Compound & Symmetry & Functional & Calculated density [g/cm³] & Energy relative to the most stable decomposition products [meV/atom] & Cohesive energy of the solid [eV atom⁻¹] \\
\hline
KGeTaO$_{5}$ & Pna2$_{1}$ & DFT (r2SCAN) & 5.00 & -7 & 5.88 \\